Calculated properties

compound	space group	functional	incompressibility [GPa]
Pd4InAs3	Imm2	r2SCAN	130
Sc-Pd-Zn compound ScPd₁₄Zn	P4/mmm	HSE06	164
Ca-Mg-Ir compound Ca₄MgIr	F4̄3m	r2SCAN	34
TaCuO₃F	P1̄	r2SCAN	96